Computed values

Sc₂ZrRh (P4/mmm, #123)
functional: DFT-r2SCAN
interband ε2 (3 eV): 9.8
interband ε2 (5 eV): 8.1

IrNb₃S₆ (P6₃22, #182)
functional: DFT-r2SCAN
interband ε2 (3 eV): 9.0
interband ε2 (5 eV): 11

HfZrAgAu (P4mm, #99)
functional: DFT-r2SCAN
interband ε2 (3 eV): 15
interband ε2 (5 eV): 7.9

CaRh₂Ga (P6₃/mmc, #194)
functional: DFT-r2SCAN
interband ε2 (3 eV): 7.6
interband ε2 (5 eV): 5.6

La₄Bi₂N (I4/mmm, #139)
functional: r2SCAN+rVV10
interband ε2 (3 eV): 9.0
interband ε2 (5 eV): 9.7

Ir₂Cu₂Zn₃ (P-1, #2)
functional: DFT-r2SCAN
interband ε2 (3 eV): 14
interband ε2 (5 eV): 8.0

La₆Ge₂SbSe₃ (C2/m, #12)
functional: r2SCAN+rVV10
interband ε2 (3 eV): 8.2
interband ε2 (5 eV): 8.1

Zr₅CuPb₃ (P6₃/mcm, #193)
functional: DFT-r2SCAN
interband ε2 (0.5 eV): 72
interband ε2 (0.75 eV): 26
interband ε2 (1 eV): 20
interband ε2 (1.25 eV): 22
interband ε2 (1.5 eV): 20
interband ε2 (2 eV): 17